Computed values

Task: estimate the derived from VASP (r2SCAN) and from the RPA on formation and cohesion (on r2SCAN's orbitals) result for Zr3Tc2Zn (P-3m1).
Answer: RPA–DFT formation energy discrepancy 0.039 eV atom⁻¹